DFT results

At the HSE level, the point defect Ni_Al in BaSr2AlO4F [I4/mcm] shows a (+/0) defect level above the top of the valence band of 0.31 eV, a (+/0) defect level below the bottom of the conduction band of 5.81 eV, a (0/-) defect level above the top of the valence band of 2.27 eV, a (0/-) defect level below the bottom of the conduction band of 3.84 eV, a (-/2-) defect level above the top of the valence band of 4.68 eV and a (-/2-) defect level below the bottom of the conduction band of 1.44 eV. According to r²SCAN+rVV10 with HSE06 band edges, interstitial Te in ZnAl2Te4 [I-4] has a (2+/+) defect level above the top of the valence band of 0.58 eV, a (2+/+) defect level below the bottom of the conduction band of 1.86 eV, a (+/0) defect level above the top of the valence band of 0.66 eV, a (+/0) defect level below the bottom of the conduction band of 1.79 eV, a (0/-) defect level above the top of the valence band of 2.14 eV and a (0/-) defect level below the bottom of the conduction band of 0.30 eV.